DFT results

Compound; Space group; Functional; Remark; Result
zincblende gallium mononitride; -; PBE+D3; -; "cell volume 93.44 Å³; number of formula units Z 4"
SrLa3Ni; Pm-3m; DFT (r2SCAN); -; cell volume (Z = 1) 187.0 Å³
Zr3TiO8; P-43m; hybrid DFT (HSE06); -; "cell volume (12 atoms) 129.5 Å³; volume per atom 10.80 Å³"
HS2O4Cl3; P1; r²SCAN+D4; -; "cell volume 181.0 Å³; number of formula units Z 1"
Ni2InSb; P-6m2; DFT (PBEsol); -; "cell volume 67.12 Å³; number of formula units Z 1; volume per atom 16.78 Å³"
CaPb2SnTe4; P4/mmm; MACE-MPA-0 (machine-learned potential); -; "cell volume 274.1 Å³; number of atoms in the cell 8; volume per atom 34.26 Å³"
CB4Cl6O; R3m; r²SCAN+D3(BJ); -; cell volume (hexagonal axes, 36 atoms) 767.3 Å³
C28H20F4N6; P2_1/m; HSE06+D3(BJ); doubtful: the cell isn't fully relaxed; "cell volume 1151 Å³; number of atoms in the cell 116; volume per atom 9.921 Å³"
AlB2P2Sb; P3m1; DFT (r2SCAN); -; "cell volume 100.9 Å³; number of atoms in the cell 6"
La23RuO26(O2)11; Pm; DFT (r2SCAN); -; "cell volume 1109 Å³; number of formula units Z 1"
CaGaN; P4/nmm; DFT (PBEsol); -; "cell volume 93.45 Å³; number of atoms in the cell 6"
Sc5AlN6; P-3m1; DFT (r2SCAN); -; cell volume (12 atoms) 130.3 Å³
CoCu; I4_1/amd; EAM (force field); -; "cell volume 91.38 Å³; number of atoms in the cell 8; volume per atom 11.42 Å³"
diindium trisulfide; I4_1md; DFT (r2SCAN); -; cell volume (20 atoms) 616.1 Å³
MgCoCuZn; Pmmm; optPBE-vdW; -; "cell volume 53.58 Å³; number of atoms in the cell 4; volume per atom 13.39 Å³"
In2BP3; P3m1; PET-OMAD-S (machine-learned potential); -; "cell volume 123.2 Å³; number of formula units Z 1"
HfTa2Nb2N5; Amm2; DFT (PBEsol); -; cell volume (Z = 4) 428.1 Å³
BaCaSi; Pnma; DFT (r2SCAN); -; cell volume (Z = 4) 396.8 Å³
palladium(II) hexafluoropalladate(IV); P321; DFT (r2SCAN); -; "cell volume (12 atoms) 170.8 Å³; volume per atom 14.23 Å³"
Li3Ag; Cmmm; r²SCAN+D3(BJ); -; "cell volume 128.5 Å³; number of formula units Z 2"
ZrSiSe4; Cmmm; DFT-LDA; -; "cell volume (Z = 2) 271.1 Å³; volume per atom 22.59 Å³"
LaGa2; P6/mmm; revTPSS; -; "cell volume 69.37 Å³; number of atoms in the cell 3"
lithium orthotitanate; Cmcm; r²SCAN+rVV10; -; "cell volume 351.7 Å³; number of atoms in the cell 36"
CuNb2CS2; P3m1; DFT (r2SCAN); -; "cell volume 88.08 Å³; number of atoms in the cell 6"